Crystal  Symmetry  Case  Method  Result
Ag5Al2  C2/c  -  DFT-r2SCAN  unscreened Drude ħω_p 6.86 eV; minimum unscreened plasma energy over polarizations 6.53 eV; plasmonic quality factor −ε1/ε2 at 633 nm 1.1; opaque-surface solar absorptance α_sol 24 %; visible transmittance T_vis at a film thickness of 10 nm 33 %; width of the photon-energy range with hyperbolic dispersion 0.00 eV
orthorhombic holmium copper sulfide (HoCuS2)  Pnma, no. 62  Cu vacancy defect, optimal growth conditions for forming the defect  r²SCAN with HSE06 band edges  formation energy with the Fermi level at midgap -0.20 eV
orthorhombic intermetallic Zr3Rh4In  Pmma, no. 51  -  DFT-r2SCAN  lightness (L*) 71; CIELAB red-green coordinate a* 0.00; CIELAB yellow-blue coordinate b* -4; C* 4
TiTa3  Fm-3m  -  DFT-r2SCAN  enthalpy of formation 0.06 eV/atom